Simulation summary

crystal & space group & theory & result \\
\hline
La12Co5Sn & Immm, no. 71 & r²SCAN & cell volume V 1015 Å³; number of formula units Z 2; volume per atom 28.20 Å³ \\
SnGe2O6 & P-31m, no. 162 & GGA-PBEsol & cell volume V 91.86 Å³; number of formula units Z 1 \\
CaZrIr2 & P4/mmm, no. 123 & r²SCAN & cell volume V 75.26 Å³; number of atoms in the cell 4 \\
K3Mg3Al5Ir4O24 & P312, no. 149 & r2SCAN+rVV10 & cell volume V 563.5 Å³; number of formula units Z 1 \\
WRe & Pm-3m, no. 221 & MACE-MPA-0 (machine-learned potential) & cell volume V (2 atoms) 30.79 Å³ \\
AlB2-type YB2 & - & HSE12s & cell volume V 36.02 Å³; number of formula units Z 1 \\
Ga5AlSb4As2 & P3m1, no. 156 & HSE12+SOC & cell volume V 326.6 Å³; number of formula units Z 1; volume per atom 27.22 Å³ \\
Cu2SiTe4 & I-42m, no. 121 & MACE-MPA-0 (machine-learned potential) & cell volume V (14 atoms) 396.1 Å³ \\
CaPdP2O6 & R3, no. 146 & r²SCAN & cell volume V (hexagonal axes) 450.2 Å³; number of atoms in the cell 30 \\
Nb3Co4B7 & Cmcm, no. 63 & r²SCAN & cell volume V 514.6 Å³; number of formula units Z 4; volume per atom 9.190 Å³ \\
Sn3Te4 & Pm-3m, no. 221 & r2SCAN+rVV10 & cell volume V (7 atoms) 228.0 Å³ \\
Sr2PbSb2 & Cmc21 & vdW-DF-cx & cell volume V (Z = 4) 696.3 Å³ \\
Mn3PtN & P4/nmm, no. 129 & r2SCAN+rVV10 & cell volume V (10 atoms) 126.8 Å³ \\
CaY2F8 & C2/m, no. 12 & HSE & cell volume V 348.2 Å³; number of atoms in the cell 22 \\
diamond cubic Si & Fd-3m & r²SCAN & cell volume V (8 atoms) 161.4 Å³ \\
LiCdPdSn & F-43m & GGA-PBEsol & cell volume V 274.5 Å³; number of formula units Z 4 \\
NaBaSbO3 & P63, no. 173 & GGA-PBE & cell volume V (12 atoms) 246.0 Å³ \\
Sc2SbSe & R-3m, no. 166 & r²SCAN & cell volume V (hexagonal axes, Z = 3) 274.2 Å³ \\
BaV3O6 & Immm & r²SCAN & cell volume V (Z = 4) 472.8 Å³; volume per atom 11.82 Å³ \\
Nb8SeS3 & I4mm, no. 107 & rVV10 & cell volume V 443.5 Å³; number of formula units Z 2; volume per atom 18.48 Å³ \\
NbCoH3 & Cmcm, no. 63 & r²SCAN & cell volume V (20 atoms) 142.2 Å³ \\
Co2ZrAl & Fm-3m & r²SCAN & cell volume V 224.8 Å³; number of formula units Z 4; volume per atom 14.05 Å³ \\
SbOCl & P4/nmm & r2SCAN+D4 & cell volume V (Z = 2) 107.0 Å³; volume per atom 17.84 Å³ \\
Na3Mn4Sb4 & P4mm, no. 99 & r²SCAN & cell volume V 289.2 Å³; number of atoms in the cell 11 \\
Sn2GeSi2CN8 & Pm, no. 6 & LDA & cell volume V (14 atoms) 159.9 Å³; volume per atom 11.42 Å³ \\
pyrite FeS2 & Pa-3, no. 205 & GGA-PBE & cell volume V 158.9 Å³; number of formula units Z 4 \\
CaRhGeN & P4/nmm, no. 129 & PET-OMat-S (machine-learned potential) & cell volume V 135.6 Å³; number of atoms in the cell 8 \\
Ca2Hf3O8 & R-3m & HSE & cell volume V (hexagonal axes, Z = 3) 555.0 Å³; volume per atom 14.23 Å³ \\
NH4Mo6S12·3NH3 & Pm & r2SCAN+rVV10 & cell volume V (Z = 1) 498.8 Å³ \\
FePd2Cu2Be5 & P4/mmm, no. 123 & r²SCAN & cell volume V 102.8 Å³; number of atoms in the cell 10 \\
Pb4CdSnTe6 & P-3m1, no. 164 & PET-MAD-S 1.6 (machine-learned potential) & cell volume V 401.6 Å³; number of atoms in the cell 12; volume per atom 33.46 Å³ \\
La2RuAgC & P4/mmm, no. 123 & SevenNet-0 (machine-learned potential) & cell volume V (5 atoms) 113.4 Å³ \\